Computed values

Crystal, Symmetry, System, Functional, Result
Li4IrN2, "P63/mmc, hexagonal", -, DFT (r2SCAN), ΔE vs. competing phases 106 meV/atom; DOS at the Fermi level 0.28 per eV per atom
Sr4Zr3O10, "Pbca, orthorhombic", -, DFT (r2SCAN), formation energy per atom -3.52 eV per atom
Zn17Zr17TaN36, "Cm, monoclinic", -, DFT (r2SCAN), ρ_calc 6.32 g/cm³; ΔE vs. competing phases 42 meV/atom; cohesive energy E_c 5.34 eV per atom; DOS at the Fermi level 0.15 per eV per atom
double perovskite NaCa2IO6, -, electrons, HSE06 with spin–orbit coupling, thermopower at 900 K for a doping level of 1e+18 cm⁻³ -587 μV/K; thermopower at 900 K for a doping level of 1e+19 cm⁻³ -390 μV/K; thermopower at 900 K for a doping level of 1e+20 cm⁻³ -202 μV/K; thermopower at 900 K for a doping level of 1e+21 cm⁻³ -64 μV/K